DFT results

Q: What does r2SCAN with HSE06 band edges give for a La antisite on the Ag site in tetragonal AgLaOTe (P4/nmm, no. 129)?
A: The unpaired electrons (charge -4) is 0.00.

Task: estimate the r2SCAN+rVV10 result for orthorhombic SnCuLa2Se5 (Cmc21, no. 36).
Answer: volume 24.6 Å³ per atom

Q: What does EV93 give for tetragonal Al4BP5 (I-4m2, no. 119)?
A: The mean electron effective mass is 0.43 electron masses.

Q: What does r²SCAN give for triclinic Zn5AgC3 (P-1, no. 2)?
A: The volume is 13.4 Å³ per atom.

Task: estimate the HSE06 result for chalcopyrite ZnSnAs2 (I-42d).
Answer: formation energy -0.25 eV per atom
Experiment gives it a formation enthalpy of -58.6 kJ/mol.

Task: estimate the r²SCAN result for cubic GaFe4Nb (F-43m, no. 216).
Answer: net magnetic moment 1.30 μB per atom

Q: What does r²SCAN give for monoclinic SnIn2Cu2 (C2/c, no. 15)?
A: The interband ε2 (3 eV) is 9.6 and the interband ε2 (5 eV) is 3.7.

Task: estimate the r2SCAN with HSE06 band edges result for Zr3In/6H-SiC(000-1) (remark: this method failed its lab check).
Answer: electron barrier 0.75 eV and hole barrier 2.16 eV

Task: estimate the r2SCAN with HSE06 band edges result for O incorporated on the F sublattice in cubic AlYF6 (Fm-3m, no. 225) (at the defect's most favorable μ limit).
Answer: formation energy with Fermi level at valence band top (charge 0) 2.00 eV and formation energy with Fermi level at valence band top (charge -1) 6.76 eV

Q: What does PBEsol give for tetragonal Ga3Co4W (P4/mmm, no. 123) (remark: doubtful)?
A: The elastic constant C12 is 133.3 GPa and the elastic constant C33 is 245.5 GPa.

Q: What does HSE06 give for Cu as an interstitial at the interface of SiO2 on 4H-SiC(0001) (1.74×10¹⁴ per cm²) (remark: an idealized interface; this method failed its lab check)?
A: The segregation energy (from the interior of 4H-SiC) is -3.27 eV.

Q: What does r2SCAN with spin–orbit coupling give for rhombohedral CuSbS3 (R-3, no. 148) (remark: The undoped crystal's own electrons and holes change the coefficient by 10 μV/K or more up to 10¹⁸ per cm³ at 300 K, up to 10¹⁹ at 600 K and up to 10²⁰ at 900 K, and the second set's often at heavier doping and lower temperature too. Those values, of which some even have their sign reversed, hang on the gap, and on giving electrons and holes the same relaxation time. r2SCAN usually makes a gap too narrow. HSE06 gives these bands a gap of 0.86 eV)?
A: The undoped conductivity over relaxation time (300 K) is 0.0096 ×10¹⁸ per Ω m s, the undoped conductivity over relaxation time (600 K) is 0.41 ×10¹⁸ per Ω m s and the undoped conductivity over relaxation time (900 K) is 1.9 ×10¹⁸ per Ω m s.

Q: What does r²SCAN give for In substituting for Sn (site 2 of 3) in La2Pd3TiSn4 (C222) (1 in 12)?
A: The lattice constant a is 6.301 Å, the lattice constant b is 6.304 Å, the lattice constant c is 11.62 Å, the mean distance from the doped site to its 4 nearest neighbours is 2.728 Å and the change in volume per atom is -0.094 %.

Task: estimate the HSE06 result for Co incorporated on the Hf site in a-Al2HfO5 (site average) (remark: this method failed its lab check; a learned potential made the glass).
Answer: effective correlation energy U (charge -2) 3.24 eV

Q: What does r²SCAN give for tetragonal AlPt6Ta (P4/mmm, no. 123)?
A: The formation energy is -0.76 eV per atom.

Q: What does r²SCAN give for V2Cr6Mn (C2/m)?
A: The quadrupole coupling size (Mn) is 16.4 MHz and the highest NQR line (Mn) is 4.62 MHz.

Task: estimate the PBEsol result for Si2N2O (Cmc21) (remark: without LO-TO splitting).
Answer: highest zone-center phonon frequency 1053 cm⁻¹

Task: estimate the r²SCAN result for orthorhombic Ga3ZrY (Cmcm, no. 63).
Answer: volume 20.1 Å³ per atom

Q: What does r²SCAN give for the Br interstitial in a-HfO2 (site-mean value, ε_F = 0 at VBM, with solid Br2 as the reservoir) (remark: the same calculation in HSE06 failed its lab check; a learned potential made the glass)?
A: The formation energy (charge +1) is 1.23 eV, the formation energy (charge 0) is 2.79 eV and the formation energy (charge -1) is 3.57 eV.

Task: estimate the r2SCAN with HSE06 band edges result for a S self-interstitial in triclinic Cu3Ag3P2S8 (P1, no. 1).
Answer: unpaired electrons (charge +1) 1, unpaired electrons (charge 0) 0.00 and unpaired electrons (charge -2) 0.00

Q: What does r2SCAN+rVV10 with HSE06 band edges give for a Sr monovacancy in B1 strontium monotelluride (at the defect's most favorable μ limit)?
A: The formation energy with Fermi level in mid gap is 1.21 eV.

Task: estimate the r²SCAN result for tetragonal Sn2InMg (P4/mmm, no. 123).
Answer: reflectance (450 nm) 85 %, reflectance (550 nm) 82 %, reflectance (633 nm) 83 % and reflectance (650 nm) 83 %

Task: estimate the HSE06 result for trigonal PtIrBaO6 (P312, no. 149) (ε_biax = +1% in the (0001) plane, all other strains zero).
Answer: mean distance to the nearest neighbour 2.034 Å, shortest distance from Pt to its first shell of neighbours 2.007 Å and longest distance from Pt to its first shell of neighbours 2.007 Å

Q: What does r2SCAN+rVV10 give for monoclinic NpU2Tl3Se6 (C2/m, no. 12)?
A: The electrons per atom (filled shells, Tl 6s) is 1.9, the band centre from the valence band top (filled shells, Tl 6s) is -5.72 eV, the electrons per atom (filled shells, Tl 6p) is 0.9, the electrons per atom (filled shells, U 6d) is 2.0, the electrons per atom (filled shells, U 5f) is 3.1 and the band centre from the valence band top (filled shells, U 5f) is -0.54 eV.